First-principles data

r2SCAN and r2SCAN+rVV10 run on MgHg2S3 (Cmc21) finished: static dielectric constant = 13.1
r2SCAN with HSE06 band edges run on trigonal Li3SmSb2 (P-3m1, trigonal), V_Li, 1a site (0, 0, 0), most favorable growth conditions for the defect finished: formation energy with Fermi level at valence band top (charge 0) = -0.06 eV, formation energy with Fermi level at valence band top (charge -1) = -0.05 eV
r2SCAN+rVV10 with HSE06 band edges run on tetragonal HgBeTe2 (I-42d, tetragonal), Be_i, at the allowed chemical potentials that minimize its formation energy (remark: further charges may be stable) finished: formation energy with Fermi level at valence band top (charge +2) = 0.98 eV, formation energy with Fermi level at valence band top (charge +1) = 1.90 eV, formation energy with Fermi level at valence band top (charge 0) = 2.46 eV
M06-SX run on tetragonal Mg3AuAg2 (P4/mmm, tetragonal) finished: calculated band gap = 0.00 eV